According to r²SCAN+rVV10 with HSE06 band edges, a hexagonal Sr (10-10) contact to hexagonal GaN (10-10) (remark: this method failed a lab check: a barrier's change between two metals on one substrate) has an Ec − EF at the interface of 1.14 eV and an EF − Ev at the interface of 2.06 eV.